Calculated properties

[r2SCAN+rVV10 with HSE06 band edges] HfS2 (R-3m), point defect Va_S, 6c lattice site at (0, 0, 0.21) in reduced coordinates (remark: further charges may be stable): number of unpaired electrons in the +2 charge state = 0.00, number of unpaired electrons in the +1 charge state = 1
[r2SCAN with HSE06 band edges] SrSiO3 (Pm-3m), O vacancy (remark: further charges may be stable): number of unpaired electrons in the +2 charge state = 0.00, number of unpaired electrons in the +1 charge state = 1, number of unpaired electrons in the 0 charge state = 0.00
[r2SCAN+rVV10 with HSE06 band edges] AgP2S6Sc (P-31c), point defect Cl_S: number of unpaired electrons in the +1 charge state = 0.00, number of unpaired electrons in the 0 charge state = 1, number of unpaired electrons in the -1 charge state = 0.00
[r2SCAN with HSE06 band edges] M-LiO8Ta3, point defect Mn_Li (remark: further charges may be stable): number of unpaired electrons in the +5 charge state = 1, number of unpaired electrons in the +4 charge state = 2, number of unpaired electrons in the +3 charge state = 3, number of unpaired electrons in the +2 charge state = 4, number of unpaired electrons in the +1 charge state = 5
[r2SCAN+rVV10 with HSE06 band edges] K2S2SeTh (C2/m), point defect Th_K, 2d position, fractional coordinates 0, 0.5, 0.5: number of unpaired electrons in the +3 charge state = 0.00, number of unpaired electrons in the +2 charge state = 1, number of unpaired electrons in the +1 charge state = 2, number of unpaired electrons in the 0 charge state = 3, number of unpaired electrons in the -1 charge state = 2
[r2SCAN with HSE06 band edges] TlHCO2 (Pnna), point defect Cu_i (remark: further charges may be stable): number of unpaired electrons in the +2 charge state = 1, number of unpaired electrons in the +1 charge state = 0.00, number of unpaired electrons in the -1 charge state = 0.00
[r2SCAN+rVV10 with HSE06 band edges] Sc2Te3 (Fddd), point defect Fe_Sc, on the 16g position, fractional coordinates 0.12, 0.12, 0.04: number of unpaired electrons in the 0 charge state = 5, number of unpaired electrons in the -1 charge state = 4
[r2SCAN with HSE06 band edges] BiO19Ta7 (P-6c2), point defect Bi_i (remark: further charges may be stable): number of unpaired electrons in the +3 charge state = 0.00, number of unpaired electrons in the +1 charge state = 0.00, number of unpaired electrons in the 0 charge state = 1, number of unpaired electrons in the -1 charge state = 0.00
[r2SCAN with HSE06 band edges] Ba2O6TiZr (Fm-3m), point defect Va_O: number of unpaired electrons in the +2 charge state = 0.00, number of unpaired electrons in the +1 charge state = 1
[r2SCAN+rVV10 with HSE06 band edges] MoSe4W (Cmm2), point defect Se_W (remark: further charges may be stable): number of unpaired electrons in the 0 charge state = 0.00, number of unpaired electrons in the -1 charge state = 1, number of unpaired electrons in the -2 charge state = 0.00
[r2SCAN with HSE06 band edges] Bi2O9W2 (Pbcn), point defect W_Bi (remark: further charges may be stable): number of unpaired electrons in the +3 charge state = 0.00, number of unpaired electrons in the +2 charge state = 1
[r2SCAN with HSE06 band edges] chalcopyrite CuGaS2 (I-42d), point defect Ga_i: number of unpaired electrons in the +2 charge state = 1, number of unpaired electrons in the +1 charge state = 0.00, number of unpaired electrons in the -1 charge state = 0.00
[r2SCAN+rVV10 with HSE06 band edges] SbSe3Y (P2_1/m), point defect Sb_Se, 2e site (0.42, 0.25, 0.34): number of unpaired electrons in the 0 charge state = 1, number of unpaired electrons in the -1 charge state = 0.00
[r2SCAN+rVV10 with HSE06 band edges] Ca5Sn2As6 (Pbam), Ca on Sn's site (remark: further charges may be stable): number of unpaired electrons in the 0 charge state = 0.00, number of unpaired electrons in the -1 charge state = 1, number of unpaired electrons in the -2 charge state = 0.00
[r2SCAN with HSE06 band edges] zinc blende GeSi (F-43m), point defect N_Ge: number of unpaired electrons in the 0 charge state = 1, number of unpaired electrons in the -1 charge state = 0.00
[r2SCAN with HSE06 band edges] cubic BaO3Sn, point defect Mn_Sn (remark: further charges may be stable): number of unpaired electrons in the 0 charge state = 3
[r2SCAN with HSE06 band edges] Sr3WN4 (Pmn21), N on W's site: number of unpaired electrons in the +2 charge state = 1, number of unpaired electrons in the -1 charge state = 0.00
[r2SCAN with HSE06 band edges] O5SiSrTi (C2/c), point defect N_O, Wyckoff site 8f, x = 0.19, y = 0.43, z = 0.9 (remark: further charges may be stable): number of unpaired electrons in the +3 charge state = 0.00, number of unpaired electrons in the +2 charge state = 1, number of unpaired electrons in the -1 charge state = 0.00
[r2SCAN with HSE06 band edges] AgCuCdSiS4 (I-4), F on S's site: number of unpaired electrons in the +1 charge state = 0.00, number of unpaired electrons in the 0 charge state = 1, number of unpaired electrons in the -1 charge state = 0.00
[r2SCAN with HSE06 band edges] c-BN, point defect Va_B (remark: further charges may be stable): number of unpaired electrons in the -1 charge state = 2, number of unpaired electrons in the -2 charge state = 1, number of unpaired electrons in the -3 charge state = 0.00
[r2SCAN+rVV10 with HSE06 band edges] AlBaGaTe4 (P4/nbm), point defect Va_Ga (remark: further charges may be stable): number of unpaired electrons in the +2 charge state = 1, number of unpaired electrons in the +1 charge state = 0.00, number of unpaired electrons in the -2 charge state = 1
[r2SCAN+rVV10 with HSE06 band edges] PtS2 (R-3m), Br on S's site: number of unpaired electrons in the +1 charge state = 0.00, number of unpaired electrons in the 0 charge state = 1
[r2SCAN with HSE06 band edges] Sr3Ta6Si4O26 (P-62m), Sr vacancy: number of unpaired electrons in the +2 charge state = 0.00, number of unpaired electrons in the +1 charge state = 1, number of unpaired electrons in the 0 charge state = 0.00, number of unpaired electrons in the -2 charge state = 0.00
[r2SCAN+rVV10 with HSE06 band edges] Br4OW (I4), point defect H_i: number of unpaired electrons in the +1 charge state = 0.00, number of unpaired electrons in the 0 charge state = 1